First-principles data

Calculations on YRh2Cu3 in P6/mmm with r2SCAN meta-GGA yield an E_hull of 95 meV per atom, a cohesive energy (E_coh) of 4.74 eV atom⁻¹, a density of states at the Fermi energy of 0.86 per eV per atom, a bare Sommerfeld coefficient of 12.18 mJ/(mol K²) and a mass density of 8.75 g/cm³.

With DFT (PBEsol), we obtain for AsPSc2 in R-3m a min. optical phonon freq. at Γ (imag. as negative) of 198.9 cm-1, a mean linear thermal expansivity at 300 K of 9.656 10⁻⁶/K, a CTE perpendicular to c at 300 K of 9.672 10⁻⁶/K, a linear expansion coefficient α_∥c at 300 K of 9.624 10⁻⁶/K, a thermodynamic Grüneisen parameter γ_th at 300 K of 1.433 and a molar heat capacity at constant pressure and 300 K of 91.92 J/(mol K).

Calculations on Ca4O10V3 in I4/mmm with PBEsol+DMFT yield an electronic specific heat coefficient of 49.11 mJ/(mol K²).

Calculations on Al5CoCuFe3 in Pm (double counting: fixed, bands: r2scan, kelvin: 600) with r²SCAN+DMFT at 600 K with a fixed double counting yield a percentage of magnetic-ion-derived states at the poorer edge of the DMFT gap E_g, reported as 0 if E_g is zero or set by a wide band of 0.00 % and an electronic heat capacity coefficient by DMFT of 26 mJ/(mol K²).

With r2SCAN meta-GGA, we obtain for PdSe in P4_2/m a vibrational contribution to the entropy at 50 K of 7.8 J/(mol K), a vibrational contribution to the entropy at 100 K of 23.8 J/(mol K), a vibrational contribution to the entropy at 200 K of 50.6 J/(mol K), a vibrational contribution to the entropy at 298 K of 68.8 J/(mol K), a vibrational contribution to the entropy at 600 K of 102.4 J/(mol K) and a vibrational contribution to the entropy at 1000 K of 127.8 J/(mol K).

With r2SCAN meta-GGA, we obtain for Ca5Ge5Si2 in C2/m an E_hull of 113 meV per atom, a cohesive energy (E_coh) of 3.78 eV atom⁻¹, a density of states at the Fermi energy of 0.39 per eV per atom, a bare Sommerfeld coefficient of 11.2 mJ/(mol K²) and a mass density of 3.69 g/cm³.

Calculations on AlAu6CuSr2 in C2/m with r2SCAN meta-GGA yield an E_hull of 73 meV per atom, a cohesive energy (E_coh) of 3.69 eV atom⁻¹, a density of states at the Fermi energy of 0.35 per eV per atom, a bare Sommerfeld coefficient of 8.3 mJ/(mol K²), a mass density of 10.56 g/cm³ and a spin-orbit-corrected formation energy per atom of -0.528 eV atom⁻¹.

Calculations on RhSn2 in I4/mcm ((001) in-plane biaxial strain of +1%) with PBEsol+DMFT yield an electronic specific heat coefficient of 2.847 mJ/(mol K²).

With r2SCAN meta-GGA, we obtain for La2Pt6Zn in P-3m1 an E_hull of 39 meV per atom, a cohesive energy (E_coh) of 5.79 eV atom⁻¹, a density of states at the Fermi energy of 0.31 per eV per atom, a bare Sommerfeld coefficient of 6.57 mJ/(mol K²), a mass density of 14.7 g/cm³ and a spin-orbit-corrected formation energy per atom of -0.923 eV atom⁻¹.

With r2SCAN meta-GGA, we obtain for Sc6Se8Y in Fm-3m an E_hull of 24 meV per atom, a cohesive energy (E_coh) of 5.15 eV atom⁻¹, a density of states at the Fermi energy of 0.45 per eV per atom, a bare Sommerfeld coefficient of 15.9 mJ/(mol K²) and a mass density of 5.03 g/cm³.

With PBEsol+DMFT, we obtain for Hf4ZrCo5 in P4/mmm an electronic specific heat coefficient of 41.70 mJ/(mol K²).

Calculations on LaPd4Sn2Y in P-6m2 with r2SCAN meta-GGA yield an E_hull of 19 meV per atom, a cohesive energy (E_coh) of 4.76 eV atom⁻¹, a density of states at the Fermi energy of 0.52 per eV per atom, a bare Sommerfeld coefficient of 9.68 mJ/(mol K²), a mass density of 8.77 g/cm³ and a spin-orbit-corrected formation energy per atom of -0.884 eV atom⁻¹.